DFT results

r²SCAN gives orthorhombic Co5CaP3 (Cmcm) a volume of 13 Å³ per atom.
TPSS predicts that KPN2 (Fd-3m) has a calculated band gap of 2.8 eV.
HSE06 + SOC gives p-type transport in rhombohedral calcium hafnate (CaHfO3) (R-3c) a highest power factor over relaxation time (300 K) of 14 ×10¹⁰ W/(m K² s), a highest power factor over relaxation time (600 K) of 35 ×10¹⁰ W/(m K² s) and a highest power factor over relaxation time (900 K) of 50 ×10¹⁰ W/(m K² s).
r²SCAN gives Ba4Ag3 (R-3m) a permittivity at 633 nm (ε1) of -1.2 and a permittivity at 633 nm (ε2) of 3.3.
HSE06 gives orthorhombic Nb6TiZr2 (Fmmm) (9 GPa) a density of states within about 0.2 eV of the Fermi level of 1.146 states/eV per atom.
r²SCAN gives monoclinic Zn3La7 (C2/m) a plasma frequency of 2.31 eV, a rms Fermi velocity of 2.57 ×10⁵ m/s, a resistivity times mean free path of 25.0 ×10⁻¹⁶ Ω m², a lowest plasma frequency of 1.92 eV, a highest plasma frequency of 2.58 eV and a resistivity times mean free path along best axis of 20.6 ×10⁻¹⁶ Ω m².
r2SCAN with HSE06 band edges predicts that a missing oxygen atom in triclinic V4Bi6CaO20 (P-1) (Wyckoff position 2i (0.06, 0.81, 0.42)) (remark: further charges may be stable) has a unpaired electrons (charge +2) of 0.00, a unpaired electrons (charge +1) of 1 and a unpaired electrons (charge 0) of 0.00.
SCAN predicts that orthorhombic La2BaO4 (Cmcm) (+1.5% strain along the [100] axis, no transverse cell relaxation) has a calculated band gap of 3.1 eV.